First-principles data

At the r2SCAN+U level, Rb₂CoO₃ in Cmce shows a Rb root mean square displacement (1D RMSD) at 298 K of 0.131 Å, a Co root mean square displacement (1D RMSD) at 298 K of 0.095 Å and an O root mean square displacement (1D RMSD) at 298 K of 0.126 Å.